Computed values

Crystal & Symmetry & System & Theory & Result & measured \\
\hline
Al$_8$C$_7$Hf & R$\bar{3}$m, No. 166 & - & r²SCAN, harmonic & ω$_{upper}$/ω$_{lower}$ of the lowest phonon gap (r2SCAN, 1 if none) 1.04; ZPVE (r²SCAN) 85.1 meV/atom; vibrational entropy S$_{vib}$ at 298 K (r2SCAN) 219 J/(mol K) & - \\
Sr2Zr7O16 & R-3 & - & r²SCAN, harmonic & ω$_{upper}$/ω$_{lower}$ of the lowest phonon gap (r2SCAN, 1 if none) 1.04; ZPVE (r²SCAN) 65.2 meV/atom; vibrational entropy S$_{vib}$ at 298 K (r2SCAN) 468 J/(mol K) & - \\
LaN$_2$Nb & R$\bar{3}$m, No. 166 & - & r²SCAN, harmonic & ω$_{upper}$/ω$_{lower}$ of the lowest phonon gap (r2SCAN, 1 if none) 1.61; ZPVE (r²SCAN) 54.2 meV/atom; vibrational entropy S$_{vib}$ at 298 K (r2SCAN) 93.6 J/(mol K) & - \\
Ba$_{24}$Hf$_5$HgO$_{36}$ & P$\bar{1}$, No. 2 & - & r²SCAN, harmonic & ω$_{upper}$/ω$_{lower}$ of the lowest phonon gap (r2SCAN, 1 if none) 1.02; ZPVE (r²SCAN) 41.9 meV/atom; vibrational entropy S$_{vib}$ at 298 K (r2SCAN) 1993 J/(mol K) & - \\
Rh$_4$Si$_2$Zn & P4/mmm, No. 123 & - & r²SCAN, harmonic & ω$_{upper}$/ω$_{lower}$ of the lowest phonon gap (r2SCAN, 1 if none) 1; ZPVE (r²SCAN) 40.6 meV/atom; vibrational entropy S$_{vib}$ at 298 K (r2SCAN) 189.0 J/(mol K) & - \\
ClCuO$_2$Sr$_2$ & R$\bar{3}$m, No. 166 & element: Cu & r²SCAN, harmonic & ω$_{upper}$/ω$_{lower}$ of the lowest phonon gap (r2SCAN, 1 if none) 1.35; ZPVE (r²SCAN) 42.7 meV/atom; vibrational entropy S$_{vib}$ at 298 K (r2SCAN) 183.6 J/(mol K); Cu phonon band center from r2SCAN 170 cm^-1; r²SCAN average force constant of copper 208 N/m; r2SCAN rms vibrational amplitude of Cu per Cartesian direction at 0 K 0.0492 angstrom & - \\
rock-salt HNa & - & - & r²SCAN+rVV10, harmonic & ω$_{upper}$/ω$_{lower}$ of the lowest phonon gap (r2SCAN, 1 if none) 2.25; ZPVE (r²SCAN) 84.2 meV/atom; vibrational entropy S$_{vib}$ at 298 K (r2SCAN) 36.8 J/(mol K) & standard entropy = 40 J/(mol K) (cubic, 298 K) \\
Si$_2$Zr & Cmcm, No. 63 & - & r²SCAN, harmonic & ω$_{upper}$/ω$_{lower}$ of the lowest phonon gap (r2SCAN, 1 if none) 1; ZPVE (r²SCAN) 47.9 meV/atom; vibrational entropy S$_{vib}$ at 298 K (r2SCAN) 68.1 J/(mol K) & - \\
C$_2$MgN$_2$Si$_3$ & Pmn2$_1$, No. 31 & - & r²SCAN, harmonic & ω$_{upper}$/ω$_{lower}$ of the lowest phonon gap (r2SCAN, 1 if none) 1.01; ZPVE (r²SCAN) 104.4 meV/atom; vibrational entropy S$_{vib}$ at 298 K (r2SCAN) 76.8 J/(mol K) & - \\
zinc-blende BeSe & - & - & r²SCAN, harmonic & ω$_{upper}$/ω$_{lower}$ of the lowest phonon gap (r2SCAN, 1 if none) 2; ZPVE (r²SCAN) 60.6 meV/atom; vibrational entropy S$_{vib}$ at 298 K (r2SCAN) 42.8 J/(mol K) & - \\
VW & Pm$\bar{3}$m, No. 221 & - & r²SCAN, harmonic & ω$_{upper}$/ω$_{lower}$ of the lowest phonon gap (r2SCAN, 1 if none) 1.05; ZPVE (r²SCAN) 38.2 meV/atom; vibrational entropy S$_{vib}$ at 298 K (r2SCAN) 57.2 J/(mol K) & - \\
In2AlN3 & Cmc21 & - & r²SCAN, harmonic & ω$_{upper}$/ω$_{lower}$ of the lowest phonon gap (r2SCAN, 1 if none) 1.3; ZPVE (r²SCAN) 73.9 meV/atom; vibrational entropy S$_{vib}$ at 298 K (r2SCAN) 108.6 J/(mol K) & - \\